| formula | space group | functional | result |
|---|---|---|---|
| FeBSe3 | Cc | r2SCAN+rVV10 | V/N 19.3 Å³ per atom |
| Cs2ZrGe2O7 | C2/c | r²SCAN | zz component of the Cs electric-field-gradient tensor in its principal axis system 3.37 ×10²¹ V/m²; electric field gradient asymmetry η at the cesium nucleus 0.55; magnitude of the Cs quadrupole coupling constant 0.279 MHz; Cs NQR frequency ν_NQR (highest line) 0.058 MHz; zz component of the Zr electric-field-gradient tensor in its principal axis system 4.46 ×10²¹ V/m²; electric field gradient asymmetry η at the zirconium nucleus 0.31 |